First-principles data

Q: What does r2SCAN give for BaBiO(BO3) (C2/m)?
A: The second-order elastic constant C11 is 66.4 GPa, the second-order elastic constant C12 is 25.1 GPa, the second-order elastic constant C13 is 34.3 GPa, the second-order elastic constant C22 is 178 GPa, the second-order elastic constant C23 is 25.9 GPa and the second-order elastic constant C33 is 93.2 GPa.

Task: estimate the r2SCAN result for the Mg3N2 (10-11) surface (R-3c) (top layer Mg, then N, Mg and N, from the bulk band edges).
Answer: E_vac − E_CBM 2.25 eV

Task: estimate the r²SCAN+rVV10 result for a random substitutional alloy of HfxCr1−xSe2 (x = 0.762) (P-3m1).
Answer: site-averaged size of the atomic-sphere spin moment on chromium 2.82 μ_B

Q: What does r²SCAN+rVV10 give for Rb5N2I4 (P2/m)?
A: The net spin magnetisation including spin-orbit coupling is 1.00 μB per formula unit.